Calculated properties

| Formula | Symmetry | Theory | Total moment μ_tot [μB per formula unit] |
|---|---|---|---|
| W6Co4Ni2C | Fd-3m | DFT (PBE) | 0.00 |
| orthorhombic Cd2ZnSe2S | No. 36 | r²SCAN+rVV10 | 0.00 |